## Ti$_{4}$Au$_{2}$N$_{3}$ (space group P-3m1)
r²SCAN results
conventional cell volume: 108.6 Å³
number of atoms in the cell: 9
volume per atom: 12.07 Å³

## Pt4Cu3 (space group I4/mmm)
r²SCAN results
conventional cell volume: 191.7 Å³
number of atoms in the cell: 14